DFT results

formula & space group & system & theory & remark & result & lab value \\
\hline
CaLa$_{3}$Sb$_{4}$ & Pm$\bar{3}$m & - & r²SCAN & - & mean atomic volume 34.8 Å³ per atom & - \\
Ge$_{2}$LaLiN$_{4}$ & I$\bar{4}$ & temperature: 300, grain: 20 & Boltzmann equation in PET-MAD, on a structure that the potential relaxed and DFT didn't & - & average lattice thermal conductivity at room temperature from the Boltzmann transport equation with a machine-learned potential 4.21 W/m·K; lattice contribution to the thermal conductivity at room temperature, maximum over all directions (Boltzmann transport, machine-learnt potential) 4.82 W/m·K; lowest principal lattice thermal conductivity (LTC) at room temperature from a phonon BTE calculation with a machine learning potential (MLP) 3.01 W/m·K; max-to-min anisotropy ratio of the phonon thermal conductivity at room temperature from BTE calculations with a machine-learned force field 1.60; κ$_{L}$,avg (300 K, isotopically pure, BTE, MLIP) 4.26 W/m·K; average phonon linewidth-to-frequency ratio at room temperature from the Boltzmann transport equation with a machine-learned interatomic potential 2.3 % & - \\
Au$_{9}$K$_{2}$Rb$_{2}$ & R$\bar{3}$m & - & r²SCAN & - & mean atomic volume 25.4 Å³ per atom & - \\
perovskite lanthanum scandium oxide & - & - & r²SCAN & - & density ρ 5.78 g/cm3; E$_{hull}$ (compound itself excluded from the hull) -63 meV/atom; cohesion energy 7.13 eV per atom & density 5.786 g/cm³ (perovskite, from unit-cell volume) \\
Br$_{6}$CaPb$_{2}$ & Immm & - & r²SCAN & - & static dielectric constant 27.2 & - \\
BAs:Be (N_Be = 10^18 cm⁻³, T$_{growth}$ = 900 °C, anion share = 1) & - & - & VASP (PBEsol with hybrid band edges) & in holes, at the solubility limit & log10 of the doping limit per cubic centimeter 19.22 & - \\
spinel MgO$_{4}$Rh$_{2}$ & Fd$\bar{3}$m & temperature: 300, grain: 20 & Boltzmann equation in r²SCAN & - & direction-averaged lattice contribution to the thermal conductivity at room temperature from Boltzmann transport theory at the r2SCAN level 55.93 W/m·K; 300 K lattice thermal conductivity (LTC) in the lowest-κ direction from r2SCAN Boltzmann transport calculations 55.93 W/m·K; lattice thermal conductivity anisotropy ratio κ$_{max}$/κ$_{min}$ at room temperature (BTE, r2SCAN) 1.00; mean phonon Γ/ω at room temperature (r2SCAN BTE) 0.5 %; Wigner coherence term as a fraction of the total lattice thermal conductivity at room temperature (r2SCAN, Boltzmann transport) 1 %; lattice contribution to the thermal conductivity κ$_{lat}$ (300 K, 20 nm grains, r2SCAN) 8.2 W/m·K & - \\
AsCa$_{2}$ & Pnma & - & PBE & - & magnetic moment per atom 0.32 Bohr magnetons per atom & - \\
Ba(ClO2)2 & Imm2 & - & G0W0 from r²SCAN & - & smallest vertical quasi-particle gap at the G₀W₀ level with an r²SCAN reference 5.12 eV; direct QP gap minus fundamental QP gap (G_0W_0 from r2SCAN) 0.00 eV & - \\
MoNTa & P4/nmm & - & PBE & - & lattice parameter a 3.091 Å; c-axis length 7.829 Å & a = 3.081, c = 7.8 Å (Z phase, filled θ-CuTi type) \\
LiH & P42/mnm & - & PBE & - & G 12.2 GPa; Young's modulus 32 GPa & LiH (Fm-3m): shear modulus 35.6 GPa (polycrystal, 298 K, 7Li isotope, ultrasound), Young's modulus 79.3 GPa (polycrystal, 298 K, 7Li isotope, Voigt average of single-crystal constants, ultrasound) \\
C$_{2}$PtRb$_{2}$ & P$\bar{3}$m1 & +1.5% biaxial strain parallel to (0001) & PET-OMat-S (machine-learned potential) & - & strain energy 2.041 meV/atom; mean biaxial stress (tension positive) 0.775 GPa & - \\
4H polytype of SiC containing 10^20.7 Al dopant atoms/cm³ after growth at 2200 °C with anion share 0.8 & - & - & our DFT code (r²SCAN) & - & decimal logarithm of the hole number density per cubic centimetre 20.70; acceptor binding energy 0.160 eV; log₁₀ of the solubility C$_{sol}$ in cm⁻³ 20.62; supersaturation expressed as a chemical potential difference 0.0782 eV & - \\
Nb$_{5}$P$_{4}$Pd$_{4}$ (100) surface & I4/m & - & r²SCAN & - & E$_{vac}$ − E$_{F}$ 4.34 eV & - \\
Hg$_{2}$Na$_{3}$Pb$_{2}$Tm & R3m & - & r²SCAN & - & formation enthalpy -0.32 eV per atom & - \\
V2SbAsO6 & R3 & - & r²SCAN & - & maximum on-site magnetic moment 1.41 Bohr magnetons; net magnetization 0.00 T & - \\
LiSn & R$\bar{3}$ & - & r²SCAN & - & formation enthalpy -0.31 eV per atom & LiSn (ζ): formation enthalpy -70.2 kJ/mol \\
AlBN$_{2}$ & P3m1 & - & PET-OMAD-S (machine-learned potential) & - & lattice thermal conductivity at room temperature, averaged over x, y and z 31.42 W/m·K; in-plane (⊥ c) lattice thermal conductivity at room temperature 27.15 W/m·K; κ$_{L}$,c(300 K) 39.96 W/m·K; average lattice thermal conductivity of the isotopically pure crystal at room temperature 31.74 W/m·K & - \\
CuMnS$_{2}$Tl & Cccm & - & r²SCAN & - & mean atomic volume 20.6 Å³ per atom & - \\
GaMgRh & Pnma & treated as non-magnetic & r²SCAN & - & calculated band gap E$_{g}$ 0.00 eV & - \\
Al2O2ClF & P21 & - & r²SCAN+rVV10 & - & magnetic moment per atom 0.00 Bohr magnetons per atom & - \\
CdKSb & P4/nmm & - & PBEsol & without LO-TO splitting & highest optical phonon frequency at Γ 145 1/cm & - \\
GeK$_{2}$Te$_{4}$Zn & C2 & - & HSE06 & - & calculated band gap E$_{g}$ 1.64 eV & - \\
wurtzite GaN & P63mc & on the lattice of AlN & rev-vdW-DF2 & - & calculated direct band gap 2.448 eV & unstrained GaN (wurtzite, P63mc): band gap 3.4 eV (at Γ) \\